indium monophosphide, Be_In-Zn_In complex
functional: HSE
complex binding energy (positive = bound) for EF = Ev + Eg/2: -0.32 eV
complex binding energy (positive = bound) for n-type limit, EF = Ec: -0.32 eV

monoclinic gallia, Si_Ga-Zr_Ga complex
functional: r²SCAN
complex binding energy (positive = bound) for Si_Ga^• + Zr_Ga^• -> (Si_Ga-Zr_Ga)^••: -0.23 eV

monoclinic hafnium dioxide, Al_Hf-Al_Hf complex
functional: r²SCAN
complex binding energy (positive = bound) for Al_Hf^× + Al_Hf^× -> (Al_Hf-Al_Hf)^×: 1.46 eV
complex binding energy (positive = bound) for Al_Hf′ + Al_Hf′ -> (Al_Hf-Al_Hf)′′: -0.03 eV

α-quartz SiO2 in P3221, vacancy of O next to a vacancy of O
functional: HSE
remark: v_O–v_O(+4) may not be converged
complex binding energy (positive = bound) for V_O^•• + V_O^•• -> (V_O-V_O)^••••: 0.59 eV

indium gallium zinc oxide in P2/m, Ga_Zn-Zn_Ga complex, an ordered alloy
functional: PBE0
complex binding energy (positive = bound) for Ga_Zn^• + Zn_Ga^× -> (Ga_Zn-Zn_Ga)^•: 0.10 eV
complex binding energy (positive = bound) for Ga_Zn^• + Zn_Ga′ -> (Ga_Zn-Zn_Ga)^×: 0.52 eV

corundum (aluminium oxide), C_O-Cu_i complex
functional: r²SCAN
remark: a level of C_O–Cu_i may be missing
complex binding energy (positive = bound) for C_O^× + Cu_i^• -> (C_O-Cu_i)^•: 1.97 eV
complex binding energy (positive = bound) for C_O′ + Cu_i^• -> (C_O-Cu_i)^×: 2.08 eV
complex binding energy (positive = bound) for C_O′′ + Cu_i^• -> (C_O-Cu_i)′: 2.48 eV

3C-carborundum in F-43m, Al_Si-O_C complex
functional: HSE
complex binding energy (positive = bound) for EF = Ev + Eg/2: 1.81 eV
complex binding energy (positive = bound) for n-type limit, EF = Ec: 1.45 eV

bixbyite indium sesquioxide in Ia-3, F_O-V_In complex
functional: HSE
remark: the host may rearrange around F_O–v_In(+2); v_In(+2) can rearrange into a lower defect; the host may rearrange around v_In(+2)
complex binding energy (positive = bound) for Fermi level at the host's own trapped hole's level: 0.15 eV

alpha-quartz GeO2 in P3121, N on O's site next to Si on Ge's site
functional: HSE
remark: the host may rearrange around N_O–Si_Ge(+2); the host may rearrange around N_O(+2)
complex binding energy (positive = bound) for Fermi level at the host's own trapped hole's level: -0.18 eV

monoclinic ZrO2 in P21/c, Al on Zr's site next to Cl on O's site
functional: HSE
complex binding energy (positive = bound) for EF = Ev + Eg/2: 1.77 eV
complex binding energy (positive = bound) for n-type limit, EF = Ec: 1.44 eV
complex binding energy (positive = bound) for neutral defects: 5.71 eV